{"compound": "BaSmAgS3", "space_group": "Cmcm", "method": "r2SCAN+rVV10", "cell volume V (Z = 4) [Å³]": 591.4, "volume per atom [Å³]": 24.64}
{"compound": "MnV2SbO8", "space_group": "Cmmm", "method": "r2SCAN+U", "unit cell volume [Å³]": 247.9, "number of formula units Z": 2}
{"compound": "strontiofluorite (strontium difluoride)", "method": "DFT (PBEsol)", "volume of the unit cell (12 atoms) [Å³]": 191.9}
{"compound": "ScAl3Ga2N6", "space_group": "P3m1", "method": "hybrid DFT (HSE06)", "volume of the conventional unit cell [Å³]": 136.2, "number of atoms in the cell": 12}
{"compound": "Ru4GeC3", "space_group": "R3m", "method": "DFT (PBE)", "cell volume V (hexagonal axes) [Å³]": 310.6, "number of formula units Z": 3}
{"compound": "Co8Ru", "space_group": "I4/mmm", "method": "MACE-MPA-0 (machine-learned potential)", "unit-cell volume [Å³]": 203.5, "number of formula units Z": 2, "volume per atom [Å³]": 11.31}
{"compound": "Mg2GeTe4", "space_group": "Fd-3m", "method": "r2SCAN+rVV10", "unit cell volume (Z = 8) [Å³]": 1658, "volume per atom [Å³]": 29.60}
{"compound": "ZrV2B6", "space_group": "R-3m", "method": "PET-OMAD-S (machine-learned potential)", "volume of the unit cell (hexagonal axes) [Å³]": 230.7, "number of formula units Z": 3}
{"compound": "InAl3PSb3", "space_group": "Pmm2", "method": "PET-OMat-S (machine-learned potential)", "volume of the conventional unit cell [Å³]": 231.4, "number of formula units Z": 1, "volume per atom [Å³]": 28.93}
{"compound": "BiCuS2", "space_group": "Cmc21", "method": "DFT (r2SCAN)", "unit cell volume (Z = 4) [Å³]": 357.1}
{"compound": "indium metal", "space_group": "Pm-3m", "method": "PET-OMat-S (machine-learned potential)", "unit cell volume [Å³]": 30.34, "number of atoms in the cell": 1}
{"compound": "Sr2CaSnO", "space_group": "P4/mmm", "method": "B1WC", "cell volume [Å³]": 124.9, "number of atoms in the cell": 5, "volume per atom [Å³]": 24.97}
{"compound": "HCdOCl", "space_group": "P6_3mc", "method": "SevenNet-l3i5 (machine-learned potential)", "conventional cell volume (8 atoms) [Å³]": 128.2}
{"compound": "SrLaMgTaO6", "space_group": "Pc", "method": "DFT (r2SCAN)", "unit cell volume (20 atoms) [Å³]": 254.0}
{"compound": "CaAgAs", "space_group": "P6_3mc", "method": "N12-SX", "conventional cell volume [Å³]": 130.6, "number of atoms in the cell": 6}
{"compound": "Co2Ni2Cu", "space_group": "P-3m1", "method": "DFT (r2SCAN)", "cell volume [Å³]": 53.80, "number of atoms in the cell": 5, "volume per atom [Å³]": 10.76}
{"compound": "NbTeSe4", "space_group": "C2/c", "method": "HSE06+D3(BJ)", "unit cell volume [Å³]": 555.5, "number of formula units Z": 4}
{"compound": "scandium orthoaluminate", "space_group": "R32", "method": "DFT (PBEsol)", "unit cell volume (hexagonal axes, Z = 6) [Å³]": 301.8}
{"compound": "silicon dioxide", "space_group": "Pn-3m", "method": "DFT (r2SCAN)", "unit cell volume (6 atoms) [Å³]": 53.76, "volume per atom [Å³]": 8.960}
{"compound": "VNb3", "space_group": "Fm-3m", "method": "DFT (PBEsol)", "volume of the conventional unit cell (16 atoms) [Å³]": 262.9, "volume per atom [Å³]": 16.43}
{"compound": "Fe10CoPd", "space_group": "P-1", "method": "DFT (r2SCAN)", "volume of the conventional unit cell (Z = 1) [Å³]": 144.2, "volume per atom [Å³]": 12.02}
{"compound": "Pd3Rh", "space_group": "Pm-3m", "method": "DFT (r2SCAN)", "volume of the unit cell [Å³]": 58.40, "number of atoms in the cell": 4}
{"compound": "CoAu2CuSn4", "space_group": "P3m1", "method": "DFT (r2SCAN)", "unit cell volume [Å³]": 160.2, "number of atoms in the cell": 8}
{"compound": "calcium bromide chloride", "space_group": "Cmmm", "method": "rev-vdW-DF2", "unit cell volume (Z = 4) [Å³]": 367.8, "volume per atom [Å³]": 30.65}